Calculated properties

According to r²SCAN, Ti3WC4 (R-3m) has a net moment of 0.00 μB/formula unit.